{"formula": "barium boride (BaB6)", "sg": "Pm-3m, #221", "xc": "PBE", "frequency of the lowest Γ-point optical mode (negative values denote imaginary frequencies) [cm⁻¹]": 180.8, "directionally averaged linear coefficient of thermal expansion (CTE) at 300 K [10⁻⁶/K]": 4.830, "average Grüneisen parameter at 300 K": 1.024, "constant-pressure heat capacity at 300 K [J/(mol K)]": 97.44, "standard entropy at 298.15 K [J/(mol K)]": 81.27, "experimental value": "linear thermal expansion coefficient = 6.5 10⁻⁶/K, standard entropy = 24.52 cal/(mol K) (298 K)"}